Ga$_2$PtLi (Fm$\bar{3}$m) by SCAN → cell volume V 219.4 Å³, number of atoms in the cell 16
La3Te2S2 (C2/m) by r2SCAN → cell volume V 467.4 Å³, number of formula units Z 2
K$_3$B$_3$O$_4$(OH)$_4$·2H$_2$O (Cmc2$_1$) by r2SCAN → cell volume V 954.2 Å³, number of atoms in the cell 96, volume per atom 9.940 Å³
Pd$_2$Ni$_2$FeZr (Imm2) by PET-OMat-S (machine-learned potential) → cell volume V 176.3 Å³, number of atoms in the cell 12
triclinic ZnNi3B4O10 (P1) by r²SCAN+U → cell volume V (Z = 1) 169.6 Å³
Cu$_4$BN$_2$Cl (P4/mmm) by PBEsol → cell volume V (Z = 1) 94.62 Å³, volume per atom 11.83 Å³
PtCo$_3$GeSi$_3$ (R3) by r2SCAN → cell volume V (hexagonal axes, 24 atoms) 283.7 Å³
GaCo$_4$Fe$_3$ (P4/mmm) by MACE-MPA-0 (machine-learned potential) → cell volume V 94.12 Å³, number of atoms in the cell 8
Pb$_6$SSe$_3$Te$_2$ (P3m1) by r2SCAN → cell volume V (12 atoms) 368.3 Å³
ZrPd2Al5 (I4/mmm) by r²SCAN+D3(BJ)-ATM → cell volume V (Z = 2) 249.6 Å³
Rh$_3$Hf (Pm$\bar{3}$m) by PBEsol → cell volume V (4 atoms) 58.80 Å³
PdPtHfZn (F$\bar{4}$3m) by PBEsol → cell volume V 253.8 Å³, number of formula units Z 4
In$_4$YCl$_7$ (C2/m) by r²SCAN+rVV10 → cell volume V 706.8 Å³, number of formula units Z 2, volume per atom 29.45 Å³
Mg$_6$TeSO$_{12}$ (R$\bar{3}$) by r2SCAN → cell volume V (hexagonal axes) 615.0 Å³, number of formula units Z 3, volume per atom 10.25 Å³
Mg$_2$Na$_2$AsSb (P4mm) by N12 → cell volume V (6 atoms) 144.8 Å³, volume per atom 24.13 Å³
TaHfB$_4$ (Cmcm) by r2SCAN → cell volume V (Z = 4) 227.0 Å³